Calculated properties

At the PET-OMat-S (machine-learned potential) level, rhombohedral Ca4N2HI (R-3m) shows an arithmetic mean of the Voigt and Reuss shear moduli of 31.75 GPa, an E_VRH of 78.56 GPa, an elastic stiffness c11 of 121.6 GPa, an elastic stiffness c12 of 34.28 GPa, an elastic stiffness c13 of 19.18 GPa and an elastic stiffness c33 of 75.95 GPa.
At the r2SCAN+U level, rhombohedral TiVO3 (R3c) (T/K = 300) shows a phonon thermal conductivity of 15 W/m-K, a κL (isotopically pure) of 15 W/m-K, a lattice thermal conductivity at a crystallite size of 100 nm of 9.6 W/m-K, a lattice thermal diffusivity (D_lat) of 4.9 mm²/s, an isochoric heat capacity Cv of 3.03 MJ/(m³ K) and a mode-heat-capacity-weighted average anharmonic linewidth as a percentage of frequency of 1.3.
At the r2SCAN level, monoclinic Ca3V4O13 (C2/c) shows a cell volume per atom of 15.0 Å^3/atom.
According to r2SCAN, Ga4NP3 (P3m1) has a cell volume per atom of 18.0 Å^3/atom.